Formula; Symmetry; Case; Theory; Remark; Result; measured
SiSeS; Cmmm; P on Si's site; DFT-HSE06; -; "transition level above valence band (+1/0) 1.71 eV; transition level below conduction band (+1/0) 1.33 eV; transition level above valence band (0/-1) 1.89 eV; transition level below conduction band (0/-1) 1.15 eV"; -
AgV₂(P₂O₇)₂; P1̄; -; r²SCAN+U; -; "Curie temperature 30 K; mean field temperature 45 K; Curie Weiss temperature 37 K; magnon bandwidth 33 meV; spin wave stiffness 57 meV Å²; exchange stiffness 0.27 pJ/m"; -
HfV2B6; P6/mmm; -; DFT-HSE06; -; "density of states within about 0.2 eV of the Fermi level 0.267 states/eV per atom; shear modulus (Hill average) 247.9 GPa; Young's modulus (Hill average) 577.3 GPa; elastic constant C11 682.9 GPa; elastic constant C12 96.91 GPa; elastic constant C13 140.1 GPa"; -
Ba2Pt2Al3; C2/m; -; PET-MAD-S 1.6 (machine-learned potential); -; formation energy -0.9 eV per atom; -
NiRh₄Pt₃; I4/mmm; -; DFT-r2SCAN; metallic, and in good metals electrons carry most of the heat; "bulk over shear modulus 2.16; longitudinal sound speed 5.14 km/s; transverse sound speed 2.75 km/s; mean sound speed 3.07 km/s; Debye temperature 379 K; minimum lattice thermal conductivity 1.0 W/(m K)"; -
Zn₂Al; Cmmm; lattice fixed to that of Ag₂Al; DFT-HSE06; -; theoretical band gap 0.0 eV; -
LaNi₂As₂; P3̄m1; lattice fixed to that of SrNi₂As₂; r²SCAN+SOC; -; density of states within about 0.2 eV of the Fermi level 0.663 states/eV per atom; -
Lu₃YO₆; Ia3̄; -; r²SCAN+U, at the ground state's structure; -; estimated depth of Ce³⁺'s 5d level below the conduction band 0.64 eV; -
FeNb₂O₆; Pbcn; -; r²SCAN+U shifted to the HSE06 gap; -; "theoretical onset above band gap 0.16 eV; onset of direct absorption at 10 per μm 2.71 eV; direct absorption at 589 nm 0.00 per μm; efficiency of an ideal solar cell 0.5 μm thick by direct absorption 11.3 %"; -
Sr₂In₅Al₃; P4̄m2; -; DFT-r2SCAN; -; "unscreened plasma energy of free electrons 4.05 eV; least unscreened plasma energy over polarisations 1.79 eV; lowest plasmon 11.44 eV; plasmonic quality −ε1/ε2 at 633 nm 0.07; sunlight absorbed by an opaque piece 37 %; daylight through a 10 nm film 15 %"; -
KTl₂CrBr₆; R3̄; -; r²SCAN+U+rVV10; -; "energy above hull 33 meV/atom; density 5.07 g/cm³; formation energy with spin-orbit coupling -1.113 eV/atom"; -
TiC (100) [Fm3̄m] covered by Ti₅Si₄ (101) [P4₁2₁2], fit 2; -; -; r²SCAN+rVV10; -; "work of separation 2.95 J/m²; shortest distance across 1.85 Å; contact potential -0.128 eV"; -
B1 KI; -; -; B3LYP; -; electronic permittivity 2.60; electronic permittivity = 2.7 (cubic)
PdZrTe₂; P2₁/c; -; r²SCAN+rVV10; -; "states at the Fermi level per eV per atom of its element (Pd 4d) 0.080; states at the Fermi level per eV per atom of its element (Zr 4d) 0.22; states at the Fermi level per eV per atom of its element (Te 5s) 0.001; states at the Fermi level per eV per atom of its element (Te 5p) 0.082"; -
Ca₅Mg₂Zn; Pbam; -; DFT-r2SCAN; -; "shear modulus 13.8 GPa; Young's modulus 34.8 GPa; Poisson ratio 0.26; density 2.01 g/cm³; hydrostatic bulk modulus 24.2 GPa; universal anisotropy index 1.0"; -
Li2UGeSe4; P2/m; -; r²SCAN shifted to the HSE06 gap; -; "refractive index at long wavelengths 2.84; electronic permittivity 8.09; refractive index at 589 nm 3.29; birefringence at long wavelengths 0.286; birefringence at 589 nm 0.969; onset of direct absorption at 1 per μm 1.86 eV"; -